Calculated properties

monoclinic AuSbOSe [#4] was studied in DFT (r2SCAN), where its unit-cell volume equals 410.7 Å³, its number of atoms in the cell equals 16 and its volume per atom equals 25.67 Å³.
Within SevenNet-0 (machine-learned potential), trigonal TiMoNb2Co8 [#156] is found to have a unit cell volume of 149.9 Å³, a number of atoms in the cell of 12 and a volume per atom of 12.49 Å³.
tetragonal Na2Cu2SeTe [#99] was studied in DFT (PBEsol), where its cell volume equals 121.7 Å³, its number of formula units Z equals 1 and its volume per atom equals 20.28 Å³.
monoclinic Y6Bi5S [#12] was studied in DFT (PBEsol), where its unit-cell volume (Z = 2) equals 686.4 Å³.
Within DFT (r2SCAN), tetragonal MgMoIr2 [#123] is found to have a cell volume V (Z = 1) of 59.56 Å³.
hexagonal NbWB4 [#187] was studied in PET-OMat-S (machine-learned potential), where its cell volume V equals 115.0 Å³ and its number of formula units Z equals 2.
Within DFT (PBEsol), cubic LaIn3 [#221] is found to have a cell volume (Z = 1) of 105.1 Å³.
Within r²SCAN+SOC, SrTiN2 [P4/nmm] is found to have a unit cell volume (Z = 2) of 116.0 Å³ and a volume per atom of 14.49 Å³.
Within DFT (r2SCAN), HfMnSn2 [Cmmm] is found to have a unit cell volume (Z = 4) of 349.3 Å³.
Within hybrid DFT (HSE06), monoclinic Na2Sr3(O2)4 [#15] is found to have a volume of the unit cell of 748.3 Å³ and a number of atoms in the cell of 52.
hexagonal Np2Ir3Pb [#194] was studied in DFT (r2SCAN), where its unit-cell volume equals 238.3 Å³ and its number of formula units Z equals 2.
Within r²SCAN+rVV10, Li3NdC [P4mm] is found to have a unit-cell volume of 216.2 Å³, a number of atoms in the cell of 10 and a volume per atom of 21.62 Å³.